Simulation summary

With DFT (r2SCAN), we obtain for Mg2Rh4AlSi (P4/mmm) a mean net atomic charge of Mg from Bader analysis of 1.61 e, a mean net atomic charge of Rh from Bader analysis of -1.40 e, a mean net atomic charge of Al from Bader analysis of 1.90 e and a mean net atomic charge of Si from Bader analysis of 0.48 e. Calculations on Sr3PtAlIn2Sn2 (Amm2) with r²SCAN-L yield a density of states within about 0.4 eV of the Fermi energy of 0.446 states/eV per atom and a formation energy referenced to the P-62m phases of Sr3PtIn3Sn2 and Sr3PtAl3Sn2 of 2.723 meV/atom.